First-principles data

r2SCAN+rVV10 shifted to the HSE06 gap run on Fr2PdPo2 (No. 71) finished: static index of refraction (electronic only) = 2.88, high-frequency dielectric constant = 8.31, birefringence in the long-wavelength limit = 1.036, Δn(589 nm) = 0.975, E_onset (direct absorption, α = 1/μm) = 1.61 eV
r2SCAN+rVV10 shifted to the HSE06 gap run on BaSn3Te4 (No. 65) finished: static index of refraction (electronic only) = 4.56, high-frequency dielectric constant = 20.8, index of refraction at 589 nm = 4.87, birefringence in the long-wavelength limit = 0.154, Δn(589 nm) = 0.840, E_onset (direct absorption, α = 1/μm) = 0.83 eV
r2SCAN shifted to the HSE06 gap+SOC run on BiAtCl2 (No. 12) finished: static index of refraction (electronic only) = 2.55, high-frequency dielectric constant = 6.53, index of refraction at 589 nm = 3.32, birefringence in the long-wavelength limit = 0.576, Δn(589 nm) = 1.369, E_onset (direct absorption, α = 1/μm) = 1.77 eV
r2SCAN+U shifted to the HSE06 gap run on FeMoO4 (P2/c) finished: static index of refraction (electronic only) = 2.56, high-frequency dielectric constant = 6.53, index of refraction at 589 nm = 2.75, birefringence in the long-wavelength limit = 0.258, Δn(589 nm) = 0.592, E_onset (direct absorption, α = 1/μm) = 1.73 eV
r2SCAN shifted to the HSE06 gap run on LiBi2PdO6 (R3) finished: static index of refraction (electronic only) = 3.06, high-frequency dielectric constant = 9.35, index of refraction at 589 nm = 3.05, birefringence in the long-wavelength limit = 0.153, Δn(589 nm) = 0.571, E_onset (direct absorption, α = 1/μm) = 1.22 eV
r2SCAN shifted to the HSE06 gap run on Rb2KRhH6 (No. 225) finished: static index of refraction (electronic only) = 1.79, high-frequency dielectric constant = 3.22, index of refraction at 589 nm = 1.84, Abbe's number = 27, E_onset (direct absorption, α = 1/μm) = 5.12 eV, calculated absorption onset energy minus bandgap = 0.67 eV
r2SCAN shifted to the HSE06 gap run on Ba3LuB9O18 (P63/m) finished: static index of refraction (electronic only) = 1.67, high-frequency dielectric constant = 2.79, index of refraction at 589 nm = 1.68, birefringence in the long-wavelength limit = 0.082, Δn(589 nm) = 0.085, Abbe's number = 70
r2SCAN+rVV10 shifted to the HSE06 gap run on C3H10NO5P (No. 14) finished: static index of refraction (electronic only) = 1.55, high-frequency dielectric constant = 2.39, index of refraction at 589 nm = 1.56, birefringence in the long-wavelength limit = 0.055, Δn(589 nm) = 0.058, Abbe's number = 67
r2SCAN+rVV10 shifted to the HSE06 gap run on Tl2BiGaO4 (No. 31) finished: static index of refraction (electronic only) = 2.33, high-frequency dielectric constant = 5.42, index of refraction at 589 nm = 2.50, birefringence in the long-wavelength limit = 0.139, Δn(589 nm) = 0.215, E_onset (direct absorption, α = 1/μm) = 2.76 eV
r2SCAN shifted to the HSE06 gap run on MgB12 (No. 225) finished: static index of refraction (electronic only) = 3.58, high-frequency dielectric constant = 12.8, index of refraction at 589 nm = 4.54, E_onset (direct absorption, α = 1/μm) = 1.92 eV, calculated absorption onset energy minus bandgap = 0.87 eV, E_onset (direct absorption, α = 10/μm) = 2.27 eV
r2SCAN+rVV10 shifted to the HSE06 gap run on Na3InCl6 (P-31c) finished: static index of refraction (electronic only) = 1.66, high-frequency dielectric constant = 2.76, index of refraction at 589 nm = 1.69, birefringence in the long-wavelength limit = 0.009, Δn(589 nm) = 0.010, Abbe's number = 40
r2SCAN shifted to the HSE06 gap run on Sm2O2S (No. 164) finished: static index of refraction (electronic only) = 2.18, high-frequency dielectric constant = 4.74, index of refraction at 589 nm = 2.24, birefringence in the long-wavelength limit = 0.002, Δn(589 nm) = 0.000, Abbe's number = 28